First-principles data

WSeS (No. 187) was studied in r2SCAN and r2SCAN+rVV10 (remark: signs depend on the cell's orientation), where its clamped-ion electro-optic coefficient r22 equals 0.25 pm/V.
Within r2SCAN+rVV10, a Lu2Si2O7(010) [C2/m]/MgF2(110) [P4_2/mnm] junction is found to have an interfacial work of separation of 0.95 J m-2, a shortest interfacial contact distance of 1.97 Å and a dipole potential step across the interface of -1.02 eV.
a-InZnAlOx (In:Zn:Al = 86:8:6) was studied in r2SCAN+rVV10 (remark: a learned potential made the glass), where its density equals 6.681 g/cm^3, its tensile modulus equals 113.062 GPa, its average cation coordination number equals 5.518, its average distance between bonded atoms equals 2.135 Å and its formation energy E_f equals -1.854 eV per atom.
IrTe2 (No. 5) was studied in r2SCAN+rVV10, where its reflectance at 450 nm equals 50 %, its reflectance at 550 nm equals 47 %, its reflectance at 633 nm equals 47 % and its reflectance at 650 nm equals 47 %.
Gd2Ir3Rh3C2 (R-3m) (2 + 2 superlattice) was studied in GGA-PBEsol, where its formation enthalpy equals -0.4 eV per atom.
Within r²SCAN, K2UO4 (I4/mmm) is found to have a centre of the most intense infrared absorption band of 455 cm^-1, an integrated intensity of the strongest infrared absorption band of 4168 km/mol, a sum of IR intensities of 6640 km/mol and an ωLO,max of 782 cm^-1.
Within r2SCAN+rVV10, La4AuPTe2 (No. 10) is found to have a DOS(EF) of 0.76 per eV per atom.
Within r2SCAN with HSE06 band edges, a substitutional lithium impurity at the magnesium site in Mg3Al2Si3O12 (No. 230) (remark: further charges may be stable) is found to have a number of unpaired electrons in the 0 charge state of 1 and a number of unpaired electrons in the -1 charge state of 0.00.